First-principles data

PET-MAD-S 1.6 (machine-learned potential) gives Mg2RhAl3 in R-3m (at 15 GPa) a volume of 14.6 Å³/atom.

r²SCAN gives YWB4 in Cmmm a shear modulus of 203 GPa and a Young's modulus of 471 GPa.

r2SCAN+rVV10 predicts that SbOF3 in P-1 has a nearest neighbours (Sb–F) of 1.86 Å and a nearest neighbours (Sb–O) of 1.90 Å.

r²SCAN gives NdPtSn in Pnma a permittivity at 633 nm (ε1) of 0.18 and a permittivity at 633 nm (ε2) of 12.

r2SCAN+rVV10 gives amorphous Zr58Hf42 oxynitride with 20% N (remark: a learned potential made the glass) a mean Born charge (Hf) of 4.97 e, a mean Born charge (N) of -3.31 e, a mean Born charge (O) of -2.65 e and a mean Born charge (Zr) of 5.10 e.

HSE gives cobalt hopping between interstitial positions in monoclinic HfO2 (charge state +2, unpaired electrons: 1) (remark: If the spin changes on the way, to 3 unpaired electrons, the barrier in r2SCAN could be as low as 3.10 eV; If the spin changes on the way, to 3 unpaired electrons, the barrier in HSE06 could be as low as 2.89 eV; In earlier runs, with structures that HSE06 relaxed itself, its barrier was 3.42 eV, so r2SCAN's may not suit this or the later methods; this method missed its lab check) a migration barrier (along [1 0 1]) of 3.52 eV.

r²SCAN gives CuNi3Sn2S8 in Imm2 a states at Fermi level with spin-orbit coupling of 0.42 per eV per atom.

r²SCAN predicts that CaCoN3 in C2/m has a formation energy of -0.40 eV/atom.